DFT results

When tetragonal indium (In) in I4/mmm, no. 139 is calculated with DFT (PBE), the volume of the unit cell is 54.18 Å³, the number of atoms in the cell is 2 and the volume per atom is 27.09 Å³.

We ran DFT-LDA on hexagonal TaAl in P-6m2, no. 187 and found that its volume of the conventional unit cell is 33.06 Å³, its number of atoms in the cell is 2 and its volume per atom is 16.53 Å³.